Simulation summary

At the DFT-HSE06 level, SnSi6C (space group P-42m) shows a unit cell volume (Z = 1) of 148.3 Å³.

According to DFT-r2SCAN, CoTi₂Te₄ (space group #12) has a unit cell volume (14 atoms) of 332.6 Å³.

According to rev-vdW-DF2, InAlS₂ (space group #140) has a unit cell volume of 365.4 Å³ and a number of atoms in the cell of 16.

At the r2SCAN+rVV10 level, Y₃SiTe₂ (space group #15) shows a unit cell volume (Z = 4) of 665.5 Å³.

At the PET-OMAD-S (machine-learned potential) level, wurtzite-derived MgGeN₂ shows a unit cell volume of 188.7 Å³ and a number of formula units Z of 4.

According to DFT-PBEsol, TaNbSi₃C₅ (space group #156) has a unit cell volume of 118.1 Å³ and a number of formula units Z of 1.

According to DFT-r2SCAN, LiZn₆RuMo₁₆O₅₆ (space group #1) has a unit cell volume (Z = 1) of 1443 Å³.

At the DFT-r2SCAN level, CuAl₂ (space group #189) shows a unit cell volume of 128.2 Å³, a number of formula units Z of 3 and a volume per atom of 14.24 Å³.

According to DFT-r2SCAN, AlTi₂N₃ (space group #160) has a unit cell volume (hexagonal axes, Z = 6) of 356.0 Å³ and a volume per atom of 9.890 Å³.

At the DFT-PBEsol level, CoRu (space group #166) (remark: not the ground state) shows a unit cell volume (hexagonal axes, Z = 3) of 71.13 Å³ and a volume per atom of 11.85 Å³.

According to DFT-PBE, Rh₂Sb₃ (space group #194) has a unit cell volume (10 atoms) of 215.2 Å³.

At the DFT-HSE06 level, Bi6O6TeCl4 (space group I4/mmm) shows a unit cell volume of 671.2 Å³ and a number of formula units Z of 2.

At the DFT-r2SCAN level, Hf₂RuRh (space group #123) shows a unit cell volume (Z = 1) of 68.08 Å³ and a volume per atom of 17.02 Å³.

At the DFT-r2SCAN level, HfTi₂N₃ (space group #194) shows a unit cell volume (Z = 2) of 122.3 Å³.

At the MS1 level, NbRu₃ (space group #139) shows a unit cell volume of 115.7 Å³, a number of atoms in the cell of 8 and a volume per atom of 14.47 Å³.

According to optB86b-vdW, Pd₂ZrGa (space group #225) has a unit cell volume of 263.7 Å³ and a number of formula units Z of 4.

At the DFT-PBEsol level, BaIn₂Al₂ (space group #44) shows a unit cell volume of 258.4 Å³, a number of formula units Z of 2 and a volume per atom of 25.84 Å³.

According to DFT-PBEsol, BaPd₂Sb₂ (space group #129) has a unit cell volume of 237.0 Å³ and a number of atoms in the cell of 10.

According to rev-vdW-DF2, TaTiSe₄ (space group #164) has a unit cell volume (Z = 1) of 129.7 Å³.

According to rev-vdW-DF2, α-HgS has a unit cell volume of 147.6 Å³ and a number of atoms in the cell of 6.

At the DFT (LDA) level, In₃Ga₂AlAs₆ (space group #115) shows a unit cell volume (Z = 1) of 296.8 Å³ and a volume per atom of 24.73 Å³.

At the DFT-r2SCAN level, hexagonal CdS shows a unit cell volume (4 atoms) of 101.9 Å³.

According to DFT-r2SCAN, NiPt₂In₆ (space group #139) has a unit cell volume (18 atoms) of 380.5 Å³ and a volume per atom of 21.14 Å³.

At the MACE-MPA-0 (machine-learned potential) level, InAlAsSb (space group Pmm2) shows a unit cell volume of 117.7 Å³ and a number of formula units Z of 1.

At the DFT-PBEsol level, GeAl (space group #65) shows a unit cell volume (4 atoms) of 69.65 Å³.

According to DFT-r2SCAN, CuSc₃O₅ (space group #194) has a unit cell volume (18 atoms) of 227.5 Å³ and a volume per atom of 12.64 Å³.

At the DFT (LDA) level, K₃ScCl₆ (space group #225) shows a unit cell volume of 1116 Å³ and a number of atoms in the cell of 40.

At the EAM (force field) level, TaMo₂ (space group #227) shows a unit cell volume (24 atoms) of 414.4 Å³ and a volume per atom of 17.27 Å³.

According to SevenNet-0 (machine-learned potential), TaNbC₂ (space group #187) has a unit cell volume of 53.12 Å³ and a number of formula units Z of 1.

According to DFT-r2SCAN, CaMg₄Rh (space group #51) has a unit cell volume of 276.1 Å³ and a number of formula units Z of 2.

At the vdW-DF-cx level, RbLiSnO₂ (space group #12) shows a unit cell volume (Z = 4) of 380.0 Å³ and a volume per atom of 19.00 Å³.

At the GAM level, Ga₃Al₃P₂Sb₄ (space group #156) shows a unit cell volume of 329.3 Å³ and a number of formula units Z of 1.